Q: What does r²SCAN+D3(BJ) give for NbTe3 in P21/m, No. 11?
A: The unit cell volume (Z = 2) is 217.5 Å³ and the volume per atom is 27.19 Å³.

Q: What does PBEsol give for Ta5C3As2 in R-3m?
A: The unit cell volume (hexagonal axes, Z = 3) is 397.6 Å³.

Task: estimate the r2SCAN result for Ga3P2As in Cm.
Answer: unit cell volume 505.2 Å³, number of formula units Z 4 and volume per atom 21.05 Å³

Q: What does r2SCAN give for In3PAsSb in P3m1, No. 156?
A: The unit cell volume (12 atoms) is 356.5 Å³.

Q: What does rev-vdW-DF2 give for MoVS2Se2 in R3m, No. 160?
A: The unit cell volume (hexagonal axes, 18 atoms) is 338.2 Å³ and the volume per atom is 18.79 Å³.

Q: What does PET-MAD-S 1.6 (machine-learned potential) give for ZnLa2Mg in Fm-3m, No. 225?
A: The unit cell volume is 460.5 Å³ and the number of atoms in the cell is 16.

Task: estimate the HSE03+SOC result for BaTaO3 in Pm-3m.
Answer: unit cell volume (5 atoms) 68.03 Å³

Q: What does vdW-DF2 give for CdH2F4 in Fddd, No. 70?
A: The unit cell volume is 627.7 Å³ and the number of atoms in the cell is 56.

Task: estimate the r²SCAN+rVV10 result for Nd4Sr3O9 in Cc, No. 9.
Answer: unit cell volume 978.6 Å³ and number of formula units Z 4

Task: estimate the PBEsol result for ScBi2FeO6 in R3 (remark: not the ground state).
Answer: unit cell volume (hexagonal axes) 387.7 Å³, number of atoms in the cell 30 and volume per atom 12.92 Å³

Task: estimate the r2SCAN result for Sc3O4 in Pnma, No. 62.
Answer: unit cell volume (Z = 4) 310.2 Å³

Q: What does PBE give for BiTaO4 in Cmmm?
A: The unit cell volume is 174.2 Å³, the number of formula units Z is 2 and the volume per atom is 14.52 Å³.

Q: What does SevenNet-l3i5 (machine-learned potential) give for HfCaO2F2 in R3m, No. 160?
A: The unit cell volume (hexagonal axes) is 224.8 Å³ and the number of formula units Z is 3.

Q: What does MACE-MPA-0 (machine-learned potential) give for AlScN2 in P3m1, No. 156?
A: The unit cell volume is 49.73 Å³, the number of atoms in the cell is 4 and the volume per atom is 12.43 Å³.

Q: What does r2SCAN give for SnSi3O8 in C2/m, No. 12?
A: The unit cell volume is 210.7 Å³ and the number of formula units Z is 2.

Q: What does r2SCAN give for Cr3AlMn2Se8 in R-3m, No. 166?
A: The unit cell volume (hexagonal axes) is 910.6 Å³ and the number of atoms in the cell is 42.

Q: What does MS-PBEl give for GaTi2C in R-3m, No. 166?
A: The unit cell volume (hexagonal axes) is 163.9 Å³ and the number of formula units Z is 3.

Q: What does r2SCAN give for W6Ta in Fmmm, No. 69?
A: The unit cell volume is 454.1 Å³, the number of formula units Z is 4 and the volume per atom is 16.22 Å³.

Q: What does HSE06 give for Cd3SrO4 in R-3m, No. 166?
A: The unit cell volume (hexagonal axes, 24 atoms) is 333.4 Å³.

Q: What does r²SCAN+rVV10 give for Sc4Sb3Te in Cmmm?
A: The unit cell volume (16 atoms) is 402.9 Å³.

Q: What does SevenNet-l3i5 (machine-learned potential) give for ZrGe2SiO8 in P3, No. 143?
A: The unit cell volume is 242.6 Å³ and the number of formula units Z is 1.

Task: estimate the rev-vdW-DF2 result for Ni5AsTe2 in Fmmm, No. 69.
Answer: unit cell volume 517.0 Å³ and number of atoms in the cell 32

Task: estimate the r²SCAN+D3(BJ)-ATM result for Hf3C2O in P-3m1, No. 164.
Answer: unit cell volume (Z = 1) 73.77 Å³

Task: estimate the SCAN+rVV10 result for Ag2YBa in P4/mmm, No. 123.
Answer: unit cell volume 109.8 Å³ and number of atoms in the cell 4

Task: estimate the PBEsol result for TaSBr in Imm2, No. 44.
Answer: unit cell volume 518.6 Å³ and number of atoms in the cell 24

Q: What does PBE give for AuPb2I7 in I212121, No. 24?
A: The unit cell volume (Z = 4) is 2924 Å³.

Task: estimate the r2SCAN result for U2ScB3N3 in Cmcm, No. 63.
Answer: unit cell volume 401.4 Å³, number of formula units Z 4 and volume per atom 11.15 Å³

Q: What does r²SCANh give for baddeleyite-type NbON in P21/c?
A: The unit cell volume is 127.6 Å³, the number of atoms in the cell is 12 and the volume per atom is 10.63 Å³.

Q: What does MACE-MPA-0 (machine-learned potential) give for VMoNb2O8 in Pm, No. 6 (remark: doubtful: it relaxed to a cell whose proportions differ from the given one's by over 8%)?
A: The unit cell volume (12 atoms) is 146.8 Å³ and the volume per atom is 12.23 Å³.

Task: estimate the r2SCAN result for In5CuS4Se4 in P-42m, No. 111.
Answer: unit cell volume 373.0 Å³ and number of atoms in the cell 14

Task: estimate the r2SCAN result for Sc6PtSe5 in C2/m, No. 12.
Answer: unit cell volume (Z = 2) 499.4 Å³

Task: estimate the HSE06 result for Cr3Mn3Ge2 in R32, No. 155.
Answer: unit cell volume (hexagonal axes) 269.1 Å³, number of atoms in the cell 24 and volume per atom 11.21 Å³